Calculated properties

crystal & functional & remark & total thermal conductivity k (600 K) [W m-1 K-1] \\
\hline
amorphous W79Ta21 & r2SCAN meta-GGA & a learned potential made the glass; some cells are partly ordered; this method failed its lab check & 11.2 \\